DFT results

| Compound | Symmetry | Case | Functional | Remark | Result |
|---|---|---|---|---|---|
| HfY2N3 | #71 | Cl interstitial | r2SCAN meta-GGA | with one N atom pushed out of its site, sensitive to the k-mesh, with the framework broken | E_b of one added Cl atom -4.47 eV |
| SnCaTeO6 | #163 | - | r2SCAN meta-GGA | - | effective hole mass parallel to the ab plane 8.3 mₑ; hole mass parallel to the c-axis 2.9 mₑ |